Calculated properties

At the r2SCAN level, C15b Laves phase MgCu4Sn shows a unit-cell volume of 341.3 Å³, a number of atoms in the cell of 24 and a volume per atom of 14.22 Å³. At the r²SCAN+rVV10 level, SnAsTe3 [R3m, #160] shows a conventional cell volume (hexagonal axes) of 449.3 Å³ and a number of formula units Z of 3. At the PBEsol level, YAuNi [Imma, #74] shows a unit-cell volume of 210.0 Å³, a number of atoms in the cell of 12 and a volume per atom of 17.50 Å³. According to rVV10, GeGa2Sb2S7 [P3m1, #156] has a unit-cell volume (Z = 1) of 264.8 Å³. According to PBEsol, Zr4MnAl7 [Amm2] has a unit cell volume (24 atoms) of 409.7 Å³ and a volume per atom of 17.07 Å³. At the PET-MAD-S 1.6 (machine-learned potential) level, TaGeC2 [P63mc, #186] shows a cell volume V (Z = 2) of 105.6 Å³. According to HSEsol, SrPtZnAl2 [I4mm, #107] has a unit cell volume (Z = 2) of 200.7 Å³. At the PBEsol level, Mo3Ni [Pm-3n] shows a unit cell volume (8 atoms) of 112.6 Å³ and a volume per atom of 14.08 Å³.